With r2SCAN+rVV10, we obtain for BaPbOTe (Pnma) a unit-cell volume of 460.0 Å³ and a number of atoms in the cell of 16. With PBEsol, we obtain for the Y-Nb-Al compound YNb2Al4 (No. 139) a unit-cell volume (14 atoms) of 254.6 Å³ and a volume per atom of 18.19 Å³. Calculations on FO2Ta (No. 9) with r2SCAN yield a volume of the conventional unit cell of 236.5 Å³, a number of atoms in the cell of 16 and a volume per atom of 14.78 Å³. With r2SCAN+D3(BJ), we obtain for Mo3S2Se6V (No. 156) a cell volume of 236.7 Å³ and a number of atoms in the cell of 12. With r2SCAN, we obtain for Eu4FNa5O16Si4 (No. 82) a unit-cell volume (Z = 2) of 754.8 Å³. With r2SCAN, we obtain for the Y-Pd-Cu compound Y8Pd2Cu (No. 12) a unit cell volume of 584.5 Å³ and a number of atoms in the cell of 22. Calculations on K3NaSn3Se8 (potassium sodium tin selenide) (No. 125) with r2SCAN+D4 yield a unit cell volume of 913.5 Å³, a number of atoms in the cell of 30 and a volume per atom of 30.45 Å³. Calculations on RbScS2 (R-3m) with r2SCAN yield a unit cell volume (hexagonal axes) of 292.2 Å³ and a number of formula units Z of 3.